Q: What does r2SCAN give for CaAg2F8 [I422]?
A: The high-frequency dielectric constant ε_∞ is 2.74, the ε_ionic is 2.46, the refr. index is 1.66, the optical anisotropy Δn is 0.084, the optical reflectivity at photon energies below E_g is 0.061 and the electronic contribution to the polarizability is 14.0 Å³ per formula unit.

Q: What does HSE06 give for Mg₂SeS [R3̄m]?
A: The high-frequency dielectric constant ε_∞ is 5.42, the refr. index is 2.33, the optical anisotropy Δn is 0.009, the optical reflectivity at photon energies below E_g is 0.159 and the electronic contribution to the polarizability is 10.8 Å³ per formula unit.

Task: estimate the HSE06 result for C₁₀H₁₄CoN₈O₂ [P1̄].
Answer: high-frequency dielectric constant ε_∞ 2.68, refr. index 1.64, optical anisotropy Δn 0.237, optical reflectivity at photon energies below E_g 0.058 and electronic contribution to the polarizability 28.8 Å³ per formula unit

Q: What does r2SCAN give for Ag₄SiO₄ [P4₂/n]?
A: The high-frequency dielectric constant ε_∞ is 5.32, the ε_ionic is 3.60, the refr. index is 2.31, the optical anisotropy Δn is 0.000, the optical reflectivity at photon energies below E_g is 0.156 and the electronic contribution to the polarizability is 18.4 Å³ per formula unit.

Q: What does HSE06 give for NiGeO₃ [R3̄]?
A: The high-frequency dielectric constant ε_∞ is 4.06, the refr. index is 2.02, the optical anisotropy Δn is 0.003, the optical reflectivity at photon energies below E_g is 0.113 and the electronic contribution to the polarizability is 5.81 Å³ per formula unit.

Task: estimate the r2SCAN result for MgZr₂O₅ [Cmcm].
Answer: high-frequency dielectric constant ε_∞ 3.72, ε_ionic 9.48, refr. index 1.93, optical anisotropy Δn 0.075, optical reflectivity at photon energies below E_g 0.101 and electronic contribution to the polarizability 12.3 Å³ per formula unit

Task: estimate the HSE06 result for CaPO₃F·2H₂O [P1̄].
Answer: high-frequency dielectric constant ε_∞ 2.30, refr. index 1.52, optical anisotropy Δn 0.041, optical reflectivity at photon energies below E_g 0.042 and electronic contribution to the polarizability 8.56 Å³ per formula unit

Task: estimate the HSE06 result for ZnNi₄O₈ [R3̄m].
Answer: high-frequency dielectric constant ε_∞ 6.77, refr. index 2.60, optical anisotropy Δn 1.006, optical reflectivity at photon energies below E_g 0.198 and electronic contribution to the polarizability 21.5 Å³ per formula unit

Task: estimate the r2SCAN result for LuWO₄Cl [P1̄].
Answer: high-frequency dielectric constant ε_∞ 3.46, ε_ionic 4.95, refr. index 1.86, optical anisotropy Δn 0.065, optical reflectivity at photon energies below E_g 0.090 and electronic contribution to the polarizability 12.7 Å³ per formula unit

Task: estimate the r2SCAN and r2SCAN+rVV10 result for Cr₂Ta₂O₁₁ [R3̄m] (remark: has imaginary modes).
Answer: high-frequency dielectric constant ε_∞ 4.75, refr. index 2.18, optical anisotropy Δn 0.235, optical reflectivity at photon energies below E_g 0.137, electronic contribution to the polarizability 27.8 Å³ per formula unit and maximum polar-mode LO frequency ω_LO 1102 cm⁻¹

Q: What does r2SCAN+U and HSE06 give for Sr₂TaMoO₆ [Fm3̄m] (remark: has imaginary modes)?
A: The high-frequency dielectric constant ε_∞ is 5.29, the refr. index is 2.30, the optical anisotropy Δn is 0.000, the optical reflectivity at photon energies below E_g is 0.155, the electronic contribution to the polarizability is 18.7 Å³ per formula unit and the maximum polar-mode LO frequency ω_LO is 771 cm⁻¹.

Q: What does r2SCAN give for Nb₂Ru₃Ge₂ [R3m]?
A: The high-frequency dielectric constant ε_∞ is 27.5, the ε_ionic is 28.4, the refr. index is 5.24, the optical anisotropy Δn is 0.108, the optical reflectivity at photon energies below E_g is 0.462 and the electronic contribution to the polarizability is 23.8 Å³ per formula unit.

Task: estimate the HSE06 result for ZnTiO3 [Cmc21].
Answer: high-frequency dielectric constant ε_∞ 4.88, refr. index 2.21, optical anisotropy Δn 0.135, optical reflectivity at photon energies below E_g 0.142 and electronic contribution to the polarizability 7.10 Å³ per formula unit

Q: What does PBEsol+U give for Er2Ru2O7 [Fd-3m]?
A: The high-frequency dielectric constant ε_∞ is 7.17, the ε_ionic is 12.8, the refr. index is 2.68, the optical anisotropy Δn is 0.000, the optical reflectivity at photon energies below E_g is 0.208 and the electronic contribution to the polarizability is 20.4 Å³ per formula unit.

Q: What does HSE06 give for CaY₄S₇ [Cm]?
A: The high-frequency dielectric constant ε_∞ is 5.73, the refr. index is 2.39, the optical anisotropy Δn is 0.103, the optical reflectivity at photon energies below E_g is 0.169 and the electronic contribution to the polarizability is 40.6 Å³ per formula unit.

Task: estimate the r2SCAN result for Ba3MoO6 [P21/c].
Answer: high-frequency dielectric constant ε_∞ 4.46, ε_ionic 29.3, refr. index 2.11, optical anisotropy Δn 0.023, optical reflectivity at photon energies below E_g 0.128 and electronic contribution to the polarizability 21.6 Å³ per formula unit

Q: What does revPBE give for KI [Fm-3m]?
A: The high-frequency dielectric constant ε_∞ is 2.62.
When KI (Fm-3m) is measured, the electronic permittivity is 2.65 (square of refractive index).

Q: What does HSE06 give for CaMn₃(CO₃)₄ [R32]?
A: The high-frequency dielectric constant ε_∞ is 2.88, the refr. index is 1.70, the optical anisotropy Δn is 0.194, the optical reflectivity at photon energies below E_g is 0.067 and the electronic contribution to the polarizability is 20.3 Å³ per formula unit.

Q: What does r2SCAN give for MgZn₂WO₆ [R3]?
A: The high-frequency dielectric constant ε_∞ is 4.63, the ε_ionic is 18.4, the refr. index is 2.15, the optical anisotropy Δn is 0.023, the optical reflectivity at photon energies below E_g is 0.134 and the electronic contribution to the polarizability is 13.9 Å³ per formula unit.

Task: estimate the r2SCAN result for RbB₃O₅ [P2₁2₁2₁].
Answer: high-frequency dielectric constant ε_∞ 2.34, ε_ionic 2.86, refr. index 1.53, optical anisotropy Δn 0.088, optical reflectivity at photon energies below E_g 0.044 and electronic contribution to the polarizability 8.47 Å³ per formula unit

Task: estimate the r2SCAN result for Hf₂(AsO₄)₂(SO₄) [Cc] (remark: has imaginary modes).
Answer: high-frequency dielectric constant ε_∞ 2.78, refr. index 1.67, optical anisotropy Δn 0.027, optical reflectivity at photon energies below E_g 0.063, electronic contribution to the polarizability 24.6 Å³ per formula unit and maximum polar-mode LO frequency ω_LO 1227 cm⁻¹

Task: estimate the HSE06 result for BiCu₂GaSe₄ [I4̄2m].
Answer: high-frequency dielectric constant ε_∞ 9.19, refr. index 3.03, optical anisotropy Δn 0.217, optical reflectivity at photon energies below E_g 0.254 and electronic contribution to the polarizability 33.9 Å³ per formula unit

Q: What does r2SCANh give for Cu₂ZnSiSe₃S [Cm]?
A: The high-frequency dielectric constant ε_∞ is 7.04, the wavenumber of the lowest optical phonon at the Γ point is 69 cm⁻¹ and the maximum zone-center phonon frequency with LO-TO splitting is 490 cm⁻¹.

Q: What does HSE06 give for CaLa₃Co₂O₈ [Cm]?
A: The high-frequency dielectric constant ε_∞ is 5.54, the refr. index is 2.35, the optical anisotropy Δn is 0.312, the optical reflectivity at photon energies below E_g is 0.163 and the electronic contribution to the polarizability is 26.6 Å³ per formula unit.

Q: What does r2SCAN+U and HSE06 give for CaNiPtO4 [Imma]?
A: The high-frequency dielectric constant ε_∞ is 4.44, the ε_ionic is 4.26, the refr. index is 2.11, the optical anisotropy Δn is 0.349, the optical reflectivity at photon energies below E_g is 0.127 and the electronic contribution to the polarizability is 11.1 Å³ per formula unit.

Q: What does HSE06 give for MnWO₃ [R3̄]?
A: The high-frequency dielectric constant ε_∞ is 9.12, the refr. index is 3.02, the optical anisotropy Δn is 1.131, the optical reflectivity at photon energies below E_g is 0.252 and the electronic contribution to the polarizability is 10.3 Å³ per formula unit.

Q: What does PBEsol+U give for Ag₃O₂(CO₃)₂ [P2₁/c]?
A: The high-frequency dielectric constant ε_∞ is 13.3, the refr. index is 3.64, the optical anisotropy Δn is 1.654, the optical reflectivity at photon energies below E_g is 0.324, the electronic contribution to the polarizability is 33.8 Å³ per formula unit and the maximum polar-mode LO frequency ω_LO is 1486 cm⁻¹.

Q: What does r2SCAN give for CaMg₂Al₂N₄ [Cm]?
A: The high-frequency dielectric constant ε_∞ is 4.76, the ε_ionic is 10.3, the refr. index is 2.18, the optical anisotropy Δn is 0.054, the optical reflectivity at photon energies below E_g is 0.138 and the electronic contribution to the polarizability is 14.3 Å³ per formula unit.

Task: estimate the HSE06 result for K₃Cu₂HP₄O₁₄ [P1̄].
Answer: high-frequency dielectric constant ε_∞ 2.49, refr. index 1.58, optical anisotropy Δn 0.118, optical reflectivity at photon energies below E_g 0.050 and electronic contribution to the polarizability 25.6 Å³ per formula unit

Q: What does HSE06 give for K₅V₃F₁₄ [Cccm]?
A: The high-frequency dielectric constant ε_∞ is 2.09, the refr. index is 1.45, the optical anisotropy Δn is 0.006, the optical reflectivity at photon energies below E_g is 0.033 and the electronic contribution to the polarizability is 21.4 Å³ per formula unit.

Task: estimate the r2SCAN and r2SCAN+rVV10 result for Sr₄BiNTe [I4mm].
Answer: high-frequency dielectric constant ε_∞ 7.22, ε_ionic 10.3, refr. index 2.69, optical anisotropy Δn 0.110, optical reflectivity at photon energies below E_g 0.209 and electronic contribution to the polarizability 35.4 Å³ per formula unit

Q: What does r2SCAN and r2SCAN+rVV10 give for Ba₃Ca₃As₄P₂ [P6̄2m]?
A: The high-frequency dielectric constant ε_∞ is 7.41, the ε_ionic is 5.49, the refr. index is 2.72, the optical anisotropy Δn is 0.503, the optical reflectivity at photon energies below E_g is 0.214 and the electronic contribution to the polarizability is 59.0 Å³ per formula unit.